crystal & space group & theory & Sa (undoped, 300 K) [μV/K] & Sa (undoped, 600 K) [μV/K] & Sa (undoped, 900 K) [μV/K] \\
\hline
Bi2Sn3Te2S4 & R-3m & HSE06 + SOC & -60 & -30 & -19 \\